First-principles data

## Ru2HfAl intermetallic in Fm-3m
r2SCAN meta-GGA results
volume of the unit cell: 241.8 Å³
number of formula units Z: 4

## Zr4Co3NiBi4 intermetallic in P-43m
vdW-DF3-opt2 results
volume of the unit cell (12 atoms): 236.2 Å³

## Ga4As3P in P-43m
PET-OMat-S+D3(BJ) (machine-learned potential) results
volume of the unit cell: 177.8 Å³
number of formula units Z: 1

## SnGeSi2O8 in Cmm2
r2SCAN meta-GGA results
volume of the unit cell (24 atoms): 220.8 Å³
volume per atom: 9.201 Å³

## In2AgAsSe2 in I-4m2
MS2 results
volume of the unit cell (12 atoms): 335.4 Å³
volume per atom: 27.95 Å³

## Lu2Sc3GaN6 in Pm
r2SCAN meta-GGA results
volume of the unit cell: 141.9 Å³
number of formula units Z: 1

## Ti3SnN2 in P63/mmc
r2SCAN meta-GGA results
volume of the unit cell: 151.2 Å³
number of atoms in the cell: 12

## NbTa2CN2 in P3m1
DFT (PBEsol) results
volume of the unit cell: 64.98 Å³
number of atoms in the cell: 6
volume per atom: 10.83 Å³

## Cd3SSe2 in Imm2
MACE-MPA-0 (machine-learned potential) results
volume of the unit cell: 346.3 Å³
number of formula units Z: 2

## La8As5S3 in R-3m
r2SCAN meta-GGA results
volume of the unit cell (hexagonal axes): 1354 Å³
number of atoms in the cell: 48
volume per atom: 28.21 Å³

## ordered Ga0.75Al0.25P in Amm2
DFT (PBEsol) results
volume of the unit cell (16 atoms): 322.9 Å³

## magnesium cadmium tin arsenide MgCdSn2As4 in I-4
DFT (PBEsol) results
volume of the unit cell: 443.5 Å³
number of formula units Z: 2

## MgAl8 intermetallic in I4/mmm
PET-OMat-S (machine-learned potential) results
volume of the unit cell (18 atoms): 307.1 Å³

## HfCuNiAl in P63mc
r2SCAN meta-GGA results
volume of the unit cell (Z = 2): 116.6 Å³

## hafnium nickel phosphide Hf4NiP in P4/mcc
r2SCAN meta-GGA results
volume of the unit cell (Z = 2): 213.6 Å³
volume per atom: 17.80 Å³

## cesium telluride Cs2Te2 in Pbam
r2SCAN+rVV10 results
volume of the unit cell: 350.0 Å³
number of formula units Z: 2

## Ga6P3Sb2As in C2
DFT (PBE) results
volume of the unit cell (Z = 2): 579.4 Å³
volume per atom: 24.14 Å³

## MgIrPtZn intermetallic in F-43m
rMS-RPBEl results
volume of the unit cell (Z = 4): 229.3 Å³
volume per atom: 14.33 Å³

## InGaCdO4 in R3m
SevenNet-0 (machine-learned potential) results
volume of the unit cell (hexagonal axes): 279.3 Å³
number of atoms in the cell: 21
volume per atom: 13.30 Å³

## YAl5 in P6322
r2SCAN meta-GGA results
volume of the unit cell (Z = 4): 440.6 Å³

## SnAuBO4 in P21/c
r2SCAN+rVV10 results
volume of the unit cell: 631.7 Å³
number of atoms in the cell: 56

## Mg2Pb5Se2Te5 in R3m
DFT (PBEsol) results
volume of the unit cell (hexagonal axes, Z = 3): 1617 Å³

## Ni7InS16 in R-3
r2SCAN meta-GGA results
volume of the unit cell (hexagonal axes, 72 atoms): 1155 Å³
volume per atom: 16.04 Å³

## indium gallium arsenide InGaAs2 in Pmm2
r2SCAN meta-GGA results
volume of the unit cell: 84.58 Å³
number of formula units Z: 1

## CsCl-type CoTi
PET-OMat-S (machine-learned potential) results
volume of the unit cell (2 atoms): 26.52 Å³
volume per atom: 13.26 Å³

## hafnium titanium nitride HfTiN2 in P-6m2
SevenNet-l3i5 (machine-learned potential) results
volume of the unit cell: 42.53 Å³
number of formula units Z: 1

## Ag2NaPS4 in I-42m
r2SCAN+rVV10 results
volume of the unit cell: 332.2 Å³
number of formula units Z: 2

## TaSb2 in C2/m
PET-OMAD-S (machine-learned potential) results
volume of the unit cell (12 atoms): 265.7 Å³

## Ta2CuPtPd12 intermetallic in I4/mmm
PET-OMAD-S (machine-learned potential) results
volume of the unit cell: 466.8 Å³
number of atoms in the cell: 32

## TaIrGe in F-43m
r2SCAN+D4 results
volume of the unit cell: 213.0 Å³
number of atoms in the cell: 12
volume per atom: 17.75 Å³

## Mn2CoIn in P4mm
MACE-MPA-0 (machine-learned potential) results
volume of the unit cell: 55.09 Å³
number of atoms in the cell: 4

## Mg8CrIr7F48 in R-3
HSE06 hybrid DFT results
volume of the unit cell (hexagonal axes): 2542 Å³
number of formula units Z: 3